DFT results

SiS (Cmc21) | r²SCAN+D4 | magnetic moment 0.00 μB/atom
Ca5(AsO4)3(O2) (P63/m) | DFT-r2SCAN | magnetic moment 0.05 μB/atom
PuAgRbSe₂S (P2₁/m, #11) | r²SCAN+rVV10 | magnetic moment 0.00 μB/atom
Fe₂CoSe₄ (010) (C2/m, #12), film thickness 6.9 Å | DFT-PBEsol | magnetic moment 0.41 μB/atom